DFT-r2SCAN predicts that Y2Ni3IrGe4 in P-4m2 has an electrons per atom (filled shells, Y 4d) of 2.2, a band centre from the Fermi level (filled shells, Y 4d) of -2.93 eV, an electrons per atom (filled shells, Ni 3d) of 8.9, a band centre from the Fermi level (filled shells, Ni 3d) of -2.34 eV, an electrons per atom (filled shells, Ir 5d) of 8.1 and a band centre from the Fermi level (filled shells, Ir 5d) of -3.27 eV.

r2SCAN0 predicts that Cr2 K3 P3 S12 in P2₁/c (geometry optimized at the r²SCAN+rVV10 level) has a calculated least direct gap of 4.06 eV.

DFT-HSE06 predicts that P5 Tm1 in P2₁/m (remark: 4f levels left out) has a calculated band gap of 0.69 eV.

DFT-r2SCAN predicts that Sb-121 Mossbauer data on half-Heusler MnCoSb in F4̄3m has an isomer shift against InSb (Sb) of 2.34 mm/s and a quadrupole coupling (Sb) of 0.00 mm/s.